Simulation summary

With r²SCAN, we obtain for Be2Os (I4/mmm) a cell volume per atom of 10 A^3/atom.